Computed values

Compound	Space group	Method	Remark	Magnetic moment per formula unit [μB]
FeCo2Ni	P-6m2	r²SCAN	another spin order may be lower	6.86
NiPt3	Imm2	r²SCAN	-	1.86